Computed values

## Pd$_{13}$In$_{2}$ (P-1)
r2SCAN meta-GGA results
mean Bader effective charge Q$_{B}$ of Pd: -0.13 e
mean Bader effective charge Q$_{B}$ of In: 0.86 e

## RaUBr$_{6}$ (Cc)
r2SCAN+rVV10 results
mean Bader effective charge Q$_{B}$ of Ra: 1.63 e
mean Bader effective charge Q$_{B}$ of U: 2.21 e
mean Bader effective charge Q$_{B}$ of Br: -0.64 e

## RbTl$_{4}$Cl$_{5}$ (Immm)
r2SCAN+rVV10 results
mean Bader effective charge Q$_{B}$ of Rb: 0.85 e
mean Bader effective charge Q$_{B}$ of Tl: 0.73 e
mean Bader effective charge Q$_{B}$ of Cl: -0.75 e

## Sr$_{2}$CuTaO$_{6}$ (Fm-3m)
r2SCAN meta-GGA results
mean Bader effective charge Q$_{B}$ of Sr: 1.64 e
mean Bader effective charge Q$_{B}$ of Cu: 1.52 e
mean Bader effective charge Q$_{B}$ of Ta: 2.93 e
mean Bader effective charge Q$_{B}$ of O: -1.29 e

## Sr$_{2}$MgGa$_{4}$Ge$_{3}$ (P-4m2)
r2SCAN meta-GGA results
mean Bader effective charge Q$_{B}$ of Sr: 1.38 e
mean Bader effective charge Q$_{B}$ of Mg: 1.46 e
mean Bader effective charge Q$_{B}$ of Ga: -0.45 e
mean Bader effective charge Q$_{B}$ of Ge: -0.81 e

## Y2Se2S (Immm)
r2SCAN+rVV10 results
mean Bader effective charge Q$_{B}$ of Y: 1.99 e
mean Bader effective charge Q$_{B}$ of Se: -1.29 e
mean Bader effective charge Q$_{B}$ of S: -1.38 e

## CuGaAl2 (P4/mmm)
r2SCAN meta-GGA results
mean Bader effective charge Q$_{B}$ of Cu: -1.32 e
mean Bader effective charge Q$_{B}$ of Ga: -0.39 e
mean Bader effective charge Q$_{B}$ of Al: 0.85 e

## dellaite (Ca$_{6}$Si$_{3}$O$_{11}$(OH)$_{2}$)
r2SCAN meta-GGA results
mean Bader effective charge Q$_{B}$ of Ca: 1.62 e
mean Bader effective charge Q$_{B}$ of H: 0.53 e
mean Bader effective charge Q$_{B}$ of Si: 3.31 e
mean Bader effective charge Q$_{B}$ of O: -1.59 e

## W2NiPt8 (C2/m)
r2SCAN meta-GGA results
mean Bader effective charge Q$_{B}$ of W: 1.24 e
mean Bader effective charge Q$_{B}$ of Ni: 0.49 e
mean Bader effective charge Q$_{B}$ of Pt: -0.37 e

## YAuS2 (Pnma)
r2SCAN meta-GGA results
mean Bader effective charge Q$_{B}$ of Y: 2.06 e
mean Bader effective charge Q$_{B}$ of Au: 0.09 e
mean Bader effective charge Q$_{B}$ of S: -1.08 e

## Na$_{3}$RhPu$_{3}$S$_{8}$ (R-3m)
r2SCAN meta-GGA results
mean Bader effective charge Q$_{B}$ of Na: 0.86 e
mean Bader effective charge Q$_{B}$ of Rh: 0.65 e
mean Bader effective charge Q$_{B}$ of Pu: 1.86 e
mean Bader effective charge Q$_{B}$ of S: -1.10 e

## C$_{19}$H$_{14}$Cl$_{2}$O$_{2}$ (P-1)
r2SCAN+rVV10 results
mean Bader effective charge Q$_{B}$ of O: -1.14 e
mean Bader effective charge Q$_{B}$ of Cl: -0.28 e

## Sc$_{3}$In$_{2}$Al (P4/mmm)
r2SCAN meta-GGA results
mean Bader effective charge Q$_{B}$ of Sc: 1.26 e
mean Bader effective charge Q$_{B}$ of In: -1.20 e
mean Bader effective charge Q$_{B}$ of Al: -1.36 e

## Sc$_{4}$AuC$_{2}$P (P-6m2)
r2SCAN meta-GGA results
mean Bader effective charge Q$_{B}$ of Sc: 1.72 e
mean Bader effective charge Q$_{B}$ of Au: -0.97 e
mean Bader effective charge Q$_{B}$ of C: -2.16 e
mean Bader effective charge Q$_{B}$ of P: -1.57 e

## InBrF$_{2}$ (C2/m)
r2SCAN+rVV10 results
mean Bader effective charge Q$_{B}$ of In: 1.96 e
mean Bader effective charge Q$_{B}$ of Br: -0.46 e
mean Bader effective charge Q$_{B}$ of F: -0.75 e

## C$_{12}$H$_{8}$O$_{4}$ (P-1)
r2SCAN+rVV10 results
mean Bader effective charge Q$_{B}$ of C: 0.27 e
mean Bader effective charge Q$_{B}$ of H: 0.22 e
mean Bader effective charge Q$_{B}$ of O: -1.24 e

## La2Fe2Si2B (C2/m)
r2SCAN meta-GGA results
mean Bader effective charge Q$_{B}$ of La: 1.51 e
mean Bader effective charge Q$_{B}$ of Fe: -0.38 e
mean Bader effective charge Q$_{B}$ of Si: -0.70 e
mean Bader effective charge Q$_{B}$ of B: -0.86 e

## ordered Cs$_{0.5}$Rb$_{0.5}$CoBr$_{4}$ (P-1)
r2SCAN+U+rVV10 results
mean Bader effective charge Q$_{B}$ of Cs: 0.87 e
mean Bader effective charge Q$_{B}$ of Rb: 0.87 e
mean Bader effective charge Q$_{B}$ of Co: 1.17 e
mean Bader effective charge Q$_{B}$ of Br: -0.51 e

## C6H20N4Si (P-1)
r2SCAN+rVV10 results
mean Bader effective charge Q$_{B}$ of N: -0.98 e
mean Bader effective charge Q$_{B}$ of H: 0.05 e
mean Bader effective charge Q$_{B}$ of Si: 3.09 e
mean Bader effective charge Q$_{B}$ of C: -0.04 e

## Ba$_{2}$YCu$_{2}$CoO$_{7}$ (Pmmm)
r2SCAN+U results
mean Bader effective charge Q$_{B}$ of Ba: 1.56 e
mean Bader effective charge Q$_{B}$ of Y: 2.24 e
mean Bader effective charge Q$_{B}$ of Cu: 1.10 e
mean Bader effective charge Q$_{B}$ of Co: 1.33 e
mean Bader effective charge Q$_{B}$ of O: -1.27 e

## Ba$_{8}$Pt$_{3}$Si$_{43}$ (R32)
r2SCAN meta-GGA results
mean Bader effective charge Q$_{B}$ of Ba: 1.31 e
mean Bader effective charge Q$_{B}$ of Pt: -1.83 e
mean Bader effective charge Q$_{B}$ of Si: -0.12 e

## K$_{3}$VTe$_{2}$Se$_{2}$ (Fmm2)
r2SCAN+rVV10 results
mean Bader effective charge Q$_{B}$ of K: 0.80 e
mean Bader effective charge Q$_{B}$ of V: 1.35 e
mean Bader effective charge Q$_{B}$ of Te: -0.96 e
mean Bader effective charge Q$_{B}$ of Se: -0.92 e

## RhPd14Ga (Amm2)
r2SCAN meta-GGA results
mean Bader effective charge Q$_{B}$ of Rh: 0.00 e
mean Bader effective charge Q$_{B}$ of Pd: -0.05 e
mean Bader effective charge Q$_{B}$ of Ga: 0.72 e

## Tl$_{2}$InCl$_{3}$ (Cmcm)
r2SCAN+rVV10 results
mean Bader effective charge Q$_{B}$ of Tl: 0.71 e
mean Bader effective charge Q$_{B}$ of In: 0.75 e
mean Bader effective charge Q$_{B}$ of Cl: -0.73 e

## Zr5Fe3 (P4/mmm)
r2SCAN meta-GGA results
mean Bader effective charge Q$_{B}$ of Zr: 0.80 e
mean Bader effective charge Q$_{B}$ of Fe: -1.33 e

## BaAu$_{3}$In (Cmcm)
r2SCAN meta-GGA results
mean Bader effective charge Q$_{B}$ of Ba: 1.36 e
mean Bader effective charge Q$_{B}$ of Au: -0.69 e
mean Bader effective charge Q$_{B}$ of In: 0.71 e

## Ba3ZnIrO6 (barium zinc iridium oxide) (No. 15)
r2SCAN meta-GGA results
mean Bader effective charge Q$_{B}$ of Ba: 1.54 e
mean Bader effective charge Q$_{B}$ of Zn: 1.24 e
mean Bader effective charge Q$_{B}$ of Ir: 1.62 e
mean Bader effective charge Q$_{B}$ of O: -1.25 e

## K2ErBiSe4 (P2/m)
r2SCAN+rVV10 results
mean Bader effective charge Q$_{B}$ of K: 0.80 e
mean Bader effective charge Q$_{B}$ of Er: 1.91 e
mean Bader effective charge Q$_{B}$ of Bi: 1.21 e
mean Bader effective charge Q$_{B}$ of Se: -1.18 e

## Mn$_{3}$FeSe$_{6}$ (R3)
r2SCAN meta-GGA results
mean Bader effective charge Q$_{B}$ of Mn: 1.18 e
mean Bader effective charge Q$_{B}$ of Fe: 1.11 e
mean Bader effective charge Q$_{B}$ of Se: -0.77 e

## ScAu$_{2}$Sn (Fm-3m)
r2SCAN meta-GGA results
mean Bader effective charge Q$_{B}$ of Sc: 1.65 e
mean Bader effective charge Q$_{B}$ of Au: -1.04 e
mean Bader effective charge Q$_{B}$ of Sn: 0.43 e

## C13H19F2NO5 (P-1)
r2SCAN+rVV10 results
mean Bader effective charge Q$_{B}$ of C: 0.53 e
mean Bader effective charge Q$_{B}$ of H: 0.10 e
mean Bader effective charge Q$_{B}$ of O: -1.22 e
mean Bader effective charge Q$_{B}$ of N: -1.35 e
mean Bader effective charge Q$_{B}$ of F: -0.68 e

## Li$_{4}$PbO$_{4}$ (Cmcm)
r2SCAN meta-GGA results
mean Bader effective charge Q$_{B}$ of Li: 0.89 e
mean Bader effective charge Q$_{B}$ of Pb: 1.90 e
mean Bader effective charge Q$_{B}$ of O: -1.36 e